Calculated properties

[DFT (r2SCAN)] trigonal As2CaLaPd2 (space group #164), uniaxially strained by +2.4% along [11-20]: length of lattice vector a = 4.295 Å, unit-cell parameter c = 8.123 Å, mass density = 6.806 g/cc, mean NN distance = 2.717 Å, smallest first-neighbour distance of arsenic = 2.496 Å, first-shell As bond distance (max.) = 2.510 Å